{"formula": "LuAuSn", "sg": "No. 216", "case": "197Au Mössbauer spectrum", "xc": "r²SCAN", "quadrupole splitting (Au) [mm/s]": 0.00}